r2SCAN+D3(BJ) predicts that trigonal Ga₂ScSb₃As₆ (P3m1, #156) has a unit cell volume of 342.1 Å³, a number of atoms in the cell of 12 and a volume per atom of 28.51 Å³.
HSE06 gives Ru2Al3 (I4/mmm) a unit cell volume of 134.1 Å³, a number of atoms in the cell of 10 and a volume per atom of 13.41 Å³.